Sc3Ru3SiP2 in P-62m; DFT (r2SCAN); cell volume V (Z = 1) 135.6 Å³
RbBrF$_2$ in R-3m; hybrid DFT (HSE06); volume of the unit cell (hexagonal axes) 335.6 Å³; number of formula units Z 3
InGa2AlO6 in C2/c; SevenNet-0 (machine-learned potential); cell volume 457.8 Å³; number of atoms in the cell 40
Ni$_3$Co in P4/mmm; PET-OMat-S (machine-learned potential); volume of the conventional unit cell (4 atoms) 43.66 Å³
Al$_{20}$Mg$_2$Sc in Cmmm; DFT (r2SCAN); conventional cell volume 1530 Å³; number of formula units Z 4
Mo3Ni in Pm-3m; EAM (force field); unit-cell volume 63.26 Å³; number of formula units Z 1
IrCr$_2$C$_2$ in Immm; DFT (PBE); conventional cell volume (Z = 4) 201.6 Å³
D024 HfPt3 in P63/mmc; DFT (PBEsol); unit-cell volume 253.4 Å³; number of formula units Z 4
HgSiN$_2$ in P-6m2; DFT-LDA; conventional cell volume 54.49 Å³; number of formula units Z 1
Ti3V3N in Fd-3m; DFT (r2SCAN); unit-cell volume (112 atoms) 1493 Å³
ZnCd4Se2Te3 in Cm; DFT (r2SCAN); volume of the conventional unit cell 622.5 Å³; number of atoms in the cell 20
PbTiO2Te in P4/mmm; DFT (PBE); conventional cell volume 94.60 Å³; number of atoms in the cell 5; volume per atom 18.92 Å³
HfH in R-3m; DFT (r2SCAN); volume of the conventional unit cell (hexagonal axes, Z = 6) 150.8 Å³; volume per atom 12.57 Å³
PbBi$_3$Zr$_4$La$_4$ in I4mm; hybrid DFT (HSE06); unit cell volume (24 atoms) 705.1 Å³
HfAl$_2$PbO$_6$ in P4/mmm; MACE-MPA-0 (machine-learned potential); volume of the conventional unit cell 105.4 Å³; number of atoms in the cell 10
Ga$_2$Y$_2$Se in R-3m; PET-MAD-S 1.6 (machine-learned potential); cell volume V (hexagonal axes, Z = 3) 335.6 Å³
VPt$_4$Cu$_4$La$_{16}$Ba$_7$O$_{40}$ in C2; r2SCAN+U; cell volume V 2233 Å³; number of formula units Z 2; volume per atom 15.51 Å³
Al$_5$Sb$_3$Te$_3$ in Pmm2; DFT (r2SCAN); conventional cell volume 341.8 Å³; number of formula units Z 1
Ti$_5$Ta in P6/mmm; MACE-MPA-0 (machine-learned potential); cell volume V 103.1 Å³; number of atoms in the cell 6; volume per atom 17.18 Å³
Ga$_3$InN$_4$ in P3m1; PET-OMat-S (machine-learned potential); cell volume 102.4 Å³; number of formula units Z 1
Au$_5$Co in P4/mmm; DFT (PBEsol); unit cell volume (Z = 1) 95.87 Å³
Ta$_2$CSb in P6$_3$/mmc; DFT (r2SCAN); volume of the conventional unit cell (8 atoms) 126.3 Å³
HgZn$_2$AgMg$_2$ in C2/m; DFT (PBEsol); conventional cell volume (Z = 2) 215.2 Å³
NaGaPH in P3m1; DFT (r2SCAN); cell volume V 69.12 Å³; number of atoms in the cell 4; volume per atom 17.28 Å³